Calculated properties

Task: estimate the PBEsol result for WC-type ZrS (P-6m2).
Answer: unit-cell volume (2 atoms) 34.55 Å³ and volume per atom 17.28 Å³

Q: What does PBEsol give for Zn4Pd6SnPb (C2/m)?
A: The unit-cell volume is 369.2 Å³ and the number of formula units Z is 2.

Task: estimate the LDA result for NbTa3C4 (Pm-3m, #221).
Answer: unit-cell volume 85.87 Å³ and number of formula units Z 1

Task: estimate the PBEsol result for GaIn3Zn8La4 (Fmm2, #42).
Answer: unit-cell volume 1352 Å³, number of formula units Z 4 and volume per atom 21.12 Å³

Task: estimate the PBEsol result for Ir2Cd2RbKCl12 (C2, #5).
Answer: unit-cell volume (36 atoms) 1024 Å³

Task: estimate the PET-OMAD-S (machine-learned potential) result for Ta5As4 (I4/m, #87).
Answer: unit-cell volume 326.0 Å³, number of atoms in the cell 18 and volume per atom 18.11 Å³

Task: estimate the r2SCAN result for Li (Im-3m, #229).
Answer: unit-cell volume 41.88 Å³ and number of atoms in the cell 2

Q: What does PBEsol give for GaCu2RhSc4 (R-3m, #166)?
A: The unit-cell volume (hexagonal axes, Z = 3) is 405.2 Å³.

Q: What does r2SCAN+rVV10 give for Ag2HgGeSe4 (Pmn21)?
A: The unit-cell volume (16 atoms) is 416.0 Å³.

Q: What does r2SCAN give for CoNiSi2 (P21)?
A: The unit-cell volume is 86.07 Å³ and the number of atoms in the cell is 8.

Task: estimate the HISS result for Nb4Ta3Hf (P4/mmm, #123).
Answer: unit-cell volume 148.2 Å³ and number of formula units Z 1

Q: What does r2SCAN give for LiNbO3-type TiMgO3?
A: The unit-cell volume (hexagonal axes, 30 atoms) is 305.7 Å³ and the volume per atom is 10.19 Å³.

Q: What does r2SCAN give for Sc2VCo3 (P63/mmc)?
A: The unit-cell volume is 165.2 Å³ and the number of atoms in the cell is 12.

Task: estimate the PBE+U result for GdFe4B (P6/mmm).
Answer: unit-cell volume (12 atoms) 158.0 Å³

Q: What does PBEsol give for ZnAu4 (I4/mmm, #139)?
A: The unit-cell volume is 163.0 Å³ and the number of formula units Z is 2.

Q: What does LDA give for GaAlIn2P2Sb2 (Pm, #6)?
A: The unit-cell volume is 209.9 Å³ and the number of formula units Z is 1.

Task: estimate the rVV10 result for LaNi2Sn2 (I4/mmm).
Answer: unit-cell volume 216.7 Å³ and number of atoms in the cell 10

Task: estimate the HSEsol+SOC result for CdAuNi2 (P4/mmm, #123).
Answer: unit-cell volume 54.93 Å³ and number of formula units Z 1

Task: estimate the LDA result for WZr2S2Se4 (P3m1, #156).
Answer: unit-cell volume 190.1 Å³, number of formula units Z 1 and volume per atom 21.12 Å³

Q: What does LDA give for ZnPtAl5 (P4/mmm)?
A: The unit-cell volume is 113.9 Å³ and the number of atoms in the cell is 7.

Task: estimate the r2SCAN result for LiHoPtSn (F-43m).
Answer: unit-cell volume (16 atoms) 296.0 Å³

Q: What does PBE give for Hf2ScKO6 (P4/mmm, #123)?
A: The unit-cell volume (Z = 1) is 134.6 Å³.

Q: What does rMS-RPBEl give for Cr2MoWC2 (Pm, #6)?
A: The unit-cell volume (6 atoms) is 66.84 Å³ and the volume per atom is 11.14 Å³.

Q: What does r2SCAN give for Ti3MoGa2 (Cmmm)?
A: The unit-cell volume (Z = 2) is 187.1 Å³.